rhombohedral ZnInGaO<sub>4</sub> (space group R3m), Se<sub>O</sub>, 3a site at (0, 0, 0.36) by r2SCAN with HSE06 band edges (remark: further charges may be stable) => ZPL (e⁻ capture at q = +1) 1.79 eV, structural relaxation energy after a defect of charge +1 captures an electron 0.71 eV, avg. phonon energy (e⁻ capture at q = +1) 49 meV, lower-bound Huang-Rhys factor for capture of an electron by the defect with charge +1 14.4, classical barrier height E<sub>b</sub> for radiationless electron capture at defect charge +1 0.42 eV, luminescence band maximum for radiative capture of an electron by the defect with charge +1 1.09 eV
triclinic Ag<sub>2</sub>SnAsSe<sub>4</sub> (space group P1) by MS1 => density of states within about 0.4 eV of the Fermi energy 0.374 states/eV per atom
monoclinic CaP<sub>2</sub> (space group P2<sub>1</sub>/c) by r2SCAN shifted to the HSE06 gap => refractive index along a* (λ = 589 nm) 3.33, refractive index at 589 nm for light polarized along b 3.56, refractive index for 589 nm light polarised parallel to the c-axis 3.96
tetragonal NiAlGe (space group P4/nmm) by r2SCAN => interband imaginary permittivity ε″ at 0.5 eV 18, interband imaginary permittivity ε″ at 0.75 eV 20, interband imaginary permittivity ε″ at 1 eV 18, interband imaginary permittivity ε″ at 1.25 eV 14, interband imaginary permittivity ε″ at 1.5 eV 11, interband imaginary permittivity ε″ at 2 eV 15